Simulation summary

Within r2SCAN+SOC, the Y-Ag compound Y₂Ag (I4/mcm) is found to have a conventional cell volume (Z = 4) of 332.8 Å³.

Within r2SCAN, TeMoO₆ (Cmmm) is found to have a volume of the conventional unit cell (Z = 6) of 699.4 Å³ and a volume per atom of 14.57 Å³.

the Pd-Pt-Zn compound PdPt₂Zn (Cmmm) was studied in r2SCAN, where its unit cell volume (Z = 2) equals 117.3 Å³.

the Pt-Ag-Cu compound PtAgCu₃ (Cm) was studied in HSE06, where its unit cell volume equals 139.0 Å³ and its number of atoms in the cell equals 10.

Within r2SCAN, the tin silicide Sn₂Si (Imm2) is found to have a cell volume of 355.7 Å³ and a number of formula units Z of 4.

Within GFN1-xTB (tight binding), CSi₂ (C2/m) is found to have a unit cell volume of 173.0 Å³ and a number of formula units Z of 4.

rock-salt CsCl was studied in MACE-MPA-0 (machine-learned potential), where its cell volume V (Z = 4) equals 349.7 Å³ and its volume per atom equals 43.72 Å³.

Within PBEsol, ZrRuAl (Cmcm) is found to have a cell volume of 201.8 Å³, a number of formula units Z of 4 and a volume per atom of 16.82 Å³.